{"formula": "PbCdO3", "sg": "Pnma", "case": "electrons", "xc": "r²SCAN+SOC", "remark": "The undoped crystal's own electrons and holes change the coefficient by 10 μV/K or more up to 10¹⁸ per cm³ at 300 K, up to 10¹⁹ at 600 K and up to 10¹⁹ at 900 K, and the second set's often at heavier doping and lower temperature too. Those values hang on the gap, and on giving electrons and holes the same relaxation time. r2SCAN usually makes a gap too narrow", "maximum S²σ/τ at 600 K [×10¹⁰ W/(m K² s)]": 3.5, "maximum S²σ/τ at 900 K [×10¹⁰ W/(m K² s)]": 6.2}
{"formula": "Sr2H3I", "sg": "P-3m1, #164", "case": "electron transport", "xc": "r²SCAN+SOC", "maximum S²σ/τ at 300 K [×10¹⁰ W/(m K² s)]": 38, "maximum S²σ/τ at 600 K [×10¹⁰ W/(m K² s)]": 96, "maximum S²σ/τ at 900 K [×10¹⁰ W/(m K² s)]": 140}
{"formula": "barium aluminum oxide (BaAl4O7)", "sg": "Pnma, #62", "case": "mobile holes (h⁺)", "xc": "HSE06+SOC", "remark": "The holes are so heavy that they may hop rather than move in bands, which the calculation assumes", "maximum S²σ/τ at 600 K [×10¹⁰ W/(m K² s)]": 12, "maximum S²σ/τ at 900 K [×10¹⁰ W/(m K² s)]": 13}
{"formula": "Na4SiO4", "sg": "P-1", "case": "electrons", "xc": "r²SCAN+SOC", "maximum S²σ/τ at 300 K [×10¹⁰ W/(m K² s)]": 2.9, "maximum S²σ/τ at 600 K [×10¹⁰ W/(m K² s)]": 8.0, "maximum S²σ/τ at 900 K [×10¹⁰ W/(m K² s)]": 14}
{"formula": "gold monobromide", "sg": "P4_2/ncm, #138", "case": "electron transport", "xc": "r²SCAN+SOC", "maximum S²σ/τ at 300 K [×10¹⁰ W/(m K² s)]": 21, "maximum S²σ/τ at 600 K [×10¹⁰ W/(m K² s)]": 46}
{"formula": "germanium diarsenide", "sg": "Pbam, #55", "case": "electron transport", "xc": "r²SCAN+SOC", "remark": "The undoped crystal's own electrons and holes change the coefficient by 10 μV/K or more up to 10¹⁸ per cm³ at 900 K, and the second set's often at heavier doping and lower temperature too. Those values hang on the gap, and on giving electrons and holes the same relaxation time. r2SCAN usually makes a gap too narrow. HSE06 gives these bands a gap of 1.24 eV", "maximum S²σ/τ at 300 K for abs(S) ≥ 100 μV/K [×10¹⁰ W/(m K² s)]": 12}
{"formula": "barium bismuth oxide (Ba4Bi2O)", "sg": "P2_1/m, #11", "case": "mobile holes (h⁺)", "xc": "HSE06+SOC", "maximum S²σ/τ at 300 K [×10¹⁰ W/(m K² s)]": 3.4, "maximum S²σ/τ at 600 K [×10¹⁰ W/(m K² s)]": 8.9, "maximum S²σ/τ at 900 K [×10¹⁰ W/(m K² s)]": 13}
{"formula": "ordered InAs0.5P0.5", "sg": "I-42d, #122", "case": "electron transport", "xc": "HSE06+SOC", "maximum S²σ/τ at 300 K [×10¹⁰ W/(m K² s)]": 0.92, "maximum S²σ/τ at 600 K [×10¹⁰ W/(m K² s)]": 2.5, "maximum S²σ/τ at 900 K [×10¹⁰ W/(m K² s)]": 4.6}
{"formula": "silver bismuth tin sulfide (AgBiSnS3)", "sg": "P2_1/m, #11", "case": "electron transport", "xc": "r²SCAN+SOC", "remark": "The undoped crystal's own electrons and holes change the coefficient by 10 μV/K or more up to 10¹⁸ per cm³ at 900 K, and the second set's often at heavier doping and lower temperature too. Those values hang on the gap, and on giving electrons and holes the same relaxation time. r2SCAN usually makes a gap too narrow. HSE06 gives these bands a gap of 1.23 eV", "maximum S²σ/τ at 300 K [×10¹⁰ W/(m K² s)]": 16, "maximum S²σ/τ at 600 K [×10¹⁰ W/(m K² s)]": 37, "maximum S²σ/τ at 900 K [×10¹⁰ W/(m K² s)]": 51}
{"formula": "SiTe", "sg": "Cmc21", "case": "holes", "xc": "HSE06+SOC", "maximum S²σ/τ at 300 K [×10¹⁰ W/(m K² s)]": 18, "maximum S²σ/τ at 600 K [×10¹⁰ W/(m K² s)]": 47, "maximum S²σ/τ at 900 K [×10¹⁰ W/(m K² s)]": 69}
{"formula": "m-MgB12C2", "case": "mobile holes (h⁺)", "xc": "HSE06+SOC", "maximum S²σ/τ at 300 K for abs(S) ≥ 100 μV/K [×10¹⁰ W/(m K² s)]": 19}
{"formula": "indium(II) sulfide", "sg": "R-3m, #166", "case": "electron transport", "xc": "HSE06+SOC", "maximum S²σ/τ at 600 K for abs(S) ≥ 100 μV/K [×10¹⁰ W/(m K² s)]": 4.7, "maximum S²σ/τ at 900 K for abs(S) ≥ 100 μV/K [×10¹⁰ W/(m K² s)]": 10}
{"formula": "CaSb2Te4", "sg": "R-3m, #166", "case": "mobile holes (h⁺)", "xc": "r²SCAN+SOC", "remark": "The undoped crystal's own electrons and holes change the coefficient by 10 μV/K or more up to 10¹⁸ per cm³ at 600 K and up to 10¹⁹ at 900 K, and the second set's often at heavier doping and lower temperature too. Those values, of which some even have their sign reversed, hang on the gap, and on giving electrons and holes the same relaxation time. r2SCAN usually makes a gap too narrow. HSE06 gives these bands a gap of 0.53 eV", "maximum S²σ/τ at 300 K [×10¹⁰ W/(m K² s)]": 3.6}
{"formula": "barium tantalum sulfide (Ba3Ta2S8)", "sg": "P2/m, #10", "case": "electron transport", "xc": "HSE06+SOC", "maximum S²σ/τ at 300 K [×10¹⁰ W/(m K² s)]": 2.8, "maximum S²σ/τ at 600 K [×10¹⁰ W/(m K² s)]": 6.7, "maximum S²σ/τ at 900 K [×10¹⁰ W/(m K² s)]": 9.3}
{"formula": "chalcopyrite In0.5Ga0.5P", "case": "electron transport", "xc": "r²SCAN+SOC", "maximum S²σ/τ at 300 K for abs(S) ≥ 100 μV/K [×10¹⁰ W/(m K² s)]": 14}
{"formula": "silver zinc scandium fluoride (Ag2ZnScF7)", "sg": "Imm2, #44", "case": "mobile holes (h⁺)", "xc": "r²SCAN+SOC", "remark": "The holes are so heavy that they may hop rather than move in bands, which the calculation assumes", "maximum S²σ/τ at 300 K [×10¹⁰ W/(m K² s)]": 4.2, "maximum S²σ/τ at 600 K [×10¹⁰ W/(m K² s)]": 3.1, "maximum S²σ/τ at 900 K [×10¹⁰ W/(m K² s)]": 2.4}